Within DFT-r2SCAN, EuScZn4 [Pmmm] is found to have a minimum optical phonon frequency ω_min at the Γ point (imaginary modes negative) of 91.80 1/cm.

MgNiO2 [P4/mmm] was studied in rigid-ion Morse (force field), where its minimum optical phonon frequency ω_min at the Γ point (imaginary modes negative) equals 211.8 1/cm.

Within DFT-PBEsol, Mg2HfO4 [C2/m] (-2.25% (100) biaxial strain) is found to have a minimum optical phonon frequency ω_min at the Γ point (imaginary modes negative) of 149.9 1/cm, a direction-averaged optical dielectric constant of 3.451 and a polarization-averaged long-wavelength refractive index of 1.858.

Within DFT-PBEsol, FeB [Cmcm] is found to have a minimum optical phonon frequency ω_min at the Γ point (imaginary modes negative) of 232.9 1/cm.